Calculated properties

crystal, functional, remark, result
P4/mmm MnPd(101) on Cmc21 Mg2PN3(100), r2SCAN+rVV10, this method failed a lab check: work of separation, work of separation per unit area 1.35 J/m^2
cubic TiN(100)/cubic ScPdSb(100) stack, r2SCAN+rVV10, this method failed a lab check: work of separation, work of separation per unit area 1.08 J/m^2
P42/nmc Nb4O5(101) on Fm-3m NdSe(100), r2SCAN+rVV10, -, work of separation per unit area 2.01 J/m^2; d_min (film–substrate) 2.34 Å; contact potential across the interface 0.77 eV
P-31m Ta2N(11-2-1) on P42/mnm RuO2(101), r2SCAN+rVV10, -, work of separation per unit area 4.40 J/m^2; d_min (film–substrate) 1.89 Å; contact potential across the interface -1.09 eV
Hf-terminated SrHfO₃(101) covered by Au(111), r2SCAN+rVV10, this method failed a lab check: a work of adhesion's change between two substrates, "interface separation energy 1.04 J/m^2; effective work of adhesion min(W_sep, 2γ_metal) 1.04 J/m^2; wetting angle θ 99 deg"
"SiO₂(001) (I-42d)/rhombohedral CaMgC₂O₆(10-14) stack, coincidence cell 2", r2SCAN+rVV10, -, work of separation per unit area 1.23 J/m^2; d_min (film–substrate) 1.67 Å; dipole potential step across the interface 3.51 eV
tetragonal Nb₃B₂(110)/fcc Ag(111) stack, r2SCAN+rVV10, -, work of separation per unit area 2.86 J/m^2; d_min (film–substrate) 2.68 Å; contact potential across the interface 0.29 eV
palmierite-type Ba₃V₂O₈(0001)/cuprite Cu₂O(111) stack, r2SCAN+rVV10, -, work of separation per unit area 1.02 J/m^2; d_min (film–substrate) 1.86 Å; dipole potential step across the interface -2.60 eV
bcc Ta(110)/cubic LaMg(110) stack, r2SCAN+rVV10, -, work of separation per unit area 2.69 J/m^2; d_min (film–substrate) 2.90 Å; contact potential across the interface 1.64 eV
I41/amd WB(001) on Fm-3m TaC(100), r2SCAN+rVV10, -, work of separation per unit area 4.20 J/m^2; d_min (film–substrate) 2.18 Å; contact potential across the interface 1.00 eV
fcc Ag(110)/tetragonal Li₂CN₂(101) stack, r2SCAN+rVV10, this method failed a lab check: work of separation, work of separation per unit area 0.482 J/m^2
cubic CsBr(110)/hexagonal MoTe₂(0001) stack, r2SCAN+rVV10, -, work of separation per unit area 0.24 J/m^2; d_min (film–substrate) 3.76 Å; dipole potential step across the interface -0.35 eV
tetragonal CuAl₂(110)/α-MoGe₂(100) stack, r2SCAN+rVV10, -, work of separation per unit area 2.66 J/m^2; d_min (film–substrate) 2.34 Å; contact potential across the interface -0.42 eV
monoclinic As₂S₃(010)/hexagonal LaSeF(10-12) stack, r2SCAN+rVV10, -, work of separation per unit area 0.601 J/m^2; d_min (film–substrate) 2.93 Å; dipole potential step across the interface 0.416 eV
cubic SnTe(110)/palmierite-type Sr₃V₂O₈(01-12) stack, r2SCAN+rVV10, -, work of separation per unit area 0.53 J/m^2; d_min (film–substrate) 2.13 Å; dipole potential step across the interface 1.24 eV
"orthorhombic YAlO₃(100)/pyrochlore La₂Zr₂O₇(110) stack, coincidence cell 2", r2SCAN+rVV10, -, work of separation per unit area 1.25 J/m^2; d_min (film–substrate) 1.94 Å; dipole potential step across the interface 0.499 eV